DFT results

formula, space group, method, energy of the FM state above the lowest magnetic order (collinear or noncollinear) [meV per magnetic atom]
dibarium ferrite, Ama2, r²SCAN, 297